Simulation summary

| Formula | Space group | Theory | Remark | Result |
|---|---|---|---|---|
| Fe$_{2}$AsN | P4/mmm | r²SCAN | - | total magnetic moment 0.00 μB per formula unit |
| Sr$_{2}$Fe$_{2}$OS$_{2}$Br$_{2}$ | I4/mmm | r²SCAN | another spin order may be lower | magnetic moment 7.79 μB per formula unit |
| Fe2PdAlC | P4/mmm | PBEsol | another spin order may be lower | total magnetic moment 2.57 μB/formula unit |
| TlMoO$_{4}$ | P$\bar{3}$ | r²SCAN | - | magnetic moment 0.00 μB per formula unit |
| TaF$_{3}$ (tantalum trifluoride) | C2/m | r²SCAN+rVV10 | - | magnetic moment 0.00 μB per formula unit |
| Y$_{5}$Al$_{3}$C$_{4}$ | C2/m | r²SCAN | - | magnetic moment per formula unit 0.00 μB |
| Li$_{2}$CdZn$_{2}$Ge$_{3}$P$_{4}$S$_{4}$ | P$\bar{4}$ | HSE06 | - | magnetic moment per formula unit 0.00 μB |
| Zr5Sb4 | P63/mcm | PBEsol | - | magnetic moment 0.00 μB per formula unit |
| CoOF (cobalt oxyfluoride) | P4$_{1}$2$_{1}$2 | r²SCAN | not the ground state | total spin moment 2.06 μB/formula unit |
| Hf$_{8}$Sn$_{7}$O$_{32}$N | Fmmm | r²SCANh | - | magnetic moment per formula unit 1.00 μB |
| HfZr$_{2}$Se$_{2}$ | I4/mmm | r²SCAN+rVV10 | - | total spin moment per formula unit 0.00 μB |
| cubic perovskite NdCoO3 | Pm-3m | LDA | doubtful; another spin order may be lower | net moment 3.33 μB per formula unit |
| Sc3URe8 | P3m1 | PBEsol | another spin order may be lower | magnetic moment 1.04 μB per formula unit |
| Sr$_{2}$CuMnO$_{6}$ | Fm$\bar{3}$m | r²SCAN | - | total spin moment per formula unit 5.98 μB |
| LiPb$_{2}$O$_{2}$Br | Cm | r²SCAN+rVV10 | - | magnetic moment 0.00 μB/formula unit |
| BaPd$_{5}$P$_{3}$ | Cmcm | r²SCAN | - | total magnetic moment per formula unit 0.00 μB |